{"compound": "Ni2Cu3", "space_group": "Immm", "system": "+1% biaxial strain in the (100) plane", "method": "DFT (PBEsol)", "remark": "doubtful", "electron spin polarization in an energy window around EF [%]": -20.28}